Calculated properties

- trigonal GaAl₂SbAs₂ in P3m1: PET-MAD-S 1.6 (machine-learned potential) volume of the conventional unit cell (Z = 1) 150.0 Å³, volume per atom 25.00 Å³
- monoclinic Na₂Tl₃Br₅ in C2/m: PBEsol unit-cell volume 629.7 Å³, number of atoms in the cell 20
- orthorhombic Tb₂PtAuZn₂ in Pmc2₁: PBE unit cell volume 243.7 Å³, number of atoms in the cell 12
- cubic Ni₆SiO₈ in Fm3̄m: r2SCAN+U cell volume V 568.2 Å³, number of atoms in the cell 60, volume per atom 9.470 Å³
- triclinic CuFeO(OH)₂F in P1: r2SCAN+U+rVV10 conventional cell volume 68.00 Å³, number of formula units Z 1
- triclinic MgGaAlSe₃Te in P1: PBEsol+D3(BJ) cell volume 180.3 Å³, number of atoms in the cell 7
- hexagonal PtSn: LDA cell volume V 78.04 Å³, number of atoms in the cell 4, volume per atom 19.51 Å³
- rhombohedral Hf₄ZrN₅ in R3m: r²SCAN unit cell volume (hexagonal axes) 351.6 Å³, number of atoms in the cell 30
- monoclinic KPbAcO₃ in P2₁/m: r2SCAN+rVV10 conventional cell volume 239.8 Å³, number of atoms in the cell 12, volume per atom 19.98 Å³
- trigonal LiRhCu in P3m1: PBE cell volume V (Z = 2) 78.72 Å³
- cubic Ta₂Os₆C in Fm3̄m: r²SCAN volume of the conventional unit cell (36 atoms) 500.4 Å³
- trigonal In₃Al₃N₂As₄ in P3m1: r²SCAN unit-cell volume (12 atoms) 251.6 Å³, volume per atom 20.97 Å³